Computed values

[r2SCAN+D3(BJ)] SnSe5 in C2/m, sheet, 2 layers: cleaving energy = 0.35 J/m²
[r²SCAN] CoRh in P-3m1, No. 164, (10-10) face, 6.8 Å film (remark: doubtful: this method may have relaxed the cell to another structure than the given one): density of states within about 0.2 eV of the Fermi energy = 1.215 states/eV per atom, near-EF spin polarization = -32.33 %, maximum site-projected spin moment = 2.130 μ_B
[r²SCAN] CdCrRh2 in P4/mmm, No. 123 (remark: doubtful: a missing or small moment may come from starting with too little spin, or none): incompressibility = 196 GPa
[r²SCAN] InGaZnO4 in P2/m, N on O's site next to a vacancy of Zn, an ordered alloy (remark: N_O–v_Zn(+2) can rearrange into a lower defect; the host may rearrange around N_O–v_Zn(+2); the host may rearrange around N_O–v_Zn(+1); N_O–v_Zn can rearrange into a lower defect): trap level Et − Ev (2+/+) = 0.85 eV
[PBEsol] imiterite Ag2HgS2: G_VRH = 14.15 GPa, Young's modulus (Voigt–Reuss–Hill average) = 39.64 GPa, Poisson's ratio (Voigt–Reuss–Hill average) = 0.401, aggregate compressional wave velocity VP = 3.249 km s⁻¹, transverse elastic wave velocity in the polycrystal = 1.322 km s⁻¹
[r²SCAN] Co2FeW in P4/mmm, No. 123: Fermi-level density of states g(EF) in the presence of SOC = 0.33 per eV per atom, atomisation energy per atom including spin-orbit effects = 5.18 eV per atom
[dielectric-dependent PBE0] 4H-SiC with an a-La0.6Hf0.4O1.7 overlayer (remark: a learned potential made the glass): theoretical forbidden gap width of the dielectric = 5.668 eV
[r²SCAN] K3Sr2AmO6 in C2/m: magnetization = 0.22 T